formula, symmetry, method, result
La3Au2Pb4, C2/m, DFT (r2SCAN), unit-cell volume (18 atoms) 536.7 Å³
RhSbS3, No. 62, vdW-DF3-opt2, unit cell volume 390.8 Å³; number of atoms in the cell 20
yttrium oxide carbodiimide (Y2O2(CN2)), No. 164, hybrid DFT (HSE06), volume of the conventional unit cell (Z = 1) 96.95 Å³
NaAlPo2, No. 140, vdW-DF-C09, volume of the unit cell 489.2 Å³; number of atoms in the cell 16
CaPd2As2, I4/mmm, DFT (r2SCAN), cell volume V 189.5 Å³; number of atoms in the cell 10; volume per atom 18.95 Å³
Pd6Sn2Si, P-62m, DFT (r2SCAN), unit-cell volume 144.8 Å³; number of atoms in the cell 9
Cs2IrBr6, Fm-3m, DFT (r2SCAN), unit cell volume (36 atoms) 1239 Å³; volume per atom 34.42 Å³
ScCo6SiP3, No. 187, DFT (r2SCAN), unit cell volume (Z = 1) 125.9 Å³; volume per atom 11.45 Å³
Sr3SSe2, P-3m1, BEEF-vdW, unit cell volume 183.8 Å³; number of formula units Z 1
VRuPd, No. 36, DFT (r2SCAN), unit-cell volume 166.7 Å³; number of formula units Z 4
NiHg, No. 221, DFT (r2SCAN), unit cell volume (2 atoms) 30.10 Å³
Sr2SnIrO6, No. 12, MACE-MPA-0 (machine-learned potential), unit cell volume (Z = 2) 266.2 Å³
YGaN2, No. 115, DFT (PBE), unit cell volume (4 atoms) 59.81 Å³
fcc zinc metal, -, PET-OMat-S (machine-learned potential), cell volume (4 atoms) 60.75 Å³; volume per atom 15.19 Å³
CaSnN2, No. 33, hybrid DFT (HSE06), volume of the unit cell 262.9 Å³; number of atoms in the cell 16
Hf4GaSnN2, P-6m2, r2SCAN+SOC, unit cell volume 127.6 Å³; number of formula units Z 1
Cs2NaAsF6, No. 225, DFT (r2SCAN), unit-cell volume 693.8 Å³; number of formula units Z 4
RbTl3F6, No. 14, DFT (r2SCAN), unit-cell volume (20 atoms) 410.0 Å³
NbV3O, No. 123, DFT (PBEsol), unit cell volume 61.35 Å³; number of formula units Z 1; volume per atom 12.27 Å³
TaSbO5, No. 2, DFT (r2SCAN), unit cell volume (Z = 2) 165.5 Å³
CsCl-type RbBr, Pm-3m, DFT (LDA), unit cell volume (2 atoms) 62.51 Å³
CuBeP, No. 216, hybrid DFT (HSE06), unit cell volume (12 atoms) 153.0 Å³
AlZrSc5Sn, No. 38, MACE-MPA-0 (machine-learned potential), unit-cell volume (16 atoms) 353.0 Å³; volume per atom 22.06 Å³
hafnium monosulfide (HfS), No. 109, r2SCAN+rVV10, unit cell volume 135.7 Å³; number of atoms in the cell 8